| Compound | Space group | System | expt. | Method | Sommerfeld coefficient γ [mJ/(mol K²)] |
|---|---|---|---|---|---|
| orthorhombic LaTaNbIr2 intermetallic | F222, no. 22 | - | - | PBEsol+DMFT | 8.120 |
| tetragonal Co2PdAl3 intermetallic | P4/mmm, no. 123 | (110) face, 4.0 Å thick film | - | PBEsol+DMFT | 34.578 |
| TiRh2Al | P4/mmm | - | - | PBEsol+DMFT | 7.304 |
| Hf2CoNi6 intermetallic | - | slab cut parallel to the (001) plane, ~12 Å thick, indexed on the ordered crystal's axes, outermost Ni replaced by Ru | - | PBEsol+DMFT | 27.783 |
| Ru3Ga | Fm-3m | on the lattice of Co3Ga | - | PBEsol+DMFT | 14.788 |
| tetragonal SrCo2Ge2 (strontium cobalt germanide) | I4/mmm, no. 139 | - | - | PBEsol+DMFT | 6.325 |
| tetragonal RuDyAsO | P4/nmm, no. 129 | - | - | PBEsol+DMFT | 2.620 |
| Hf3Nb3Si2 | R-3 | 2 + 2 superlattice | - | PBEsol+DMFT | 22.016 |
| orthorhombic AlCoSe3 (aluminum cobalt selenide) | Cmc2_1, no. 36 | - | - | PBEsol+DMFT | 1.775 |
| rhombohedral Mn2Sb3 (manganese antimonide) | R-3c, no. 167 | - | - | PBEsol+DMFT | 61.05 |
| hexagonal MgScRh intermetallic | P-62m, no. 189 | - | - | PBEsol+DMFT | 4.347 |
| cubic MoCu3S4 (molybdenum copper sulfide) | P-43m, no. 215 | - | - | PBEsol+DMFT | 33.688 |
| Zr2Co2Al | Immm | (100) surface, 8.0 Å film | - | PBEsol+DMFT | 15.795 |
| tetragonal Li2CuNi5 intermetallic | I4/mmm, no. 139 | - | - | PBEsol+DMFT | 59.896 |
| orthorhombic YNiS3 (yttrium nickel sulfide) | Pnma, no. 62 | - | - | PBEsol+DMFT | 5.525 |
| trigonal CoAgAl2 intermetallic | P-3m1, no. 164 | (11-20) face, 8.5 Å thick film | - | PBEsol+DMFT | 19.468 |
| cubic CoNi3Se4 (cobalt nickel selenide) | P-43m, no. 215 | -0.5% biaxial strain parallel to (110) | - | PBEsol+DMFT | 29.952 |
| NbNi2Sn | Fm-3m | - | Sommerfeld coefficient = 4 mJ/(mol K²) (Heusler) | PBEsol+DMFT | 5.952 |
| Ta6Fe7 | R-3m | (10-11) surface, 8.2 Å film | - | PBEsol+DMFT | 163.8 |
| tetragonal Zn2Pt2Co2ZrHf | P-4m2, no. 115 | cell parameters taken from HfZrCo2Ni2Zn2 | - | PBEsol+DMFT | 21.592 |
| HfZr2Pd4Ge2Si2 | Immm | - | - | PBEsol+DMFT | 6.39 |
| tetragonal Fe3B (triiron boride) | I-42m, no. 121 | under biaxial strain of -3.6% in the (100) plane, other dimensions fixed | - | PBEsol+DMFT | 32.560 |
| Co2AsTe2 | - | ultrathin sheet, bilayer, parallel stacking, Te over Te | - | PBEsol+DMFT | 7.950 |
| tetragonal GdFe2B2 (gadolinium iron boride) | I4/mmm, no. 139 | (100) face, 7.2 Å thick film | - | PBEsol+DMFT | 40.405 |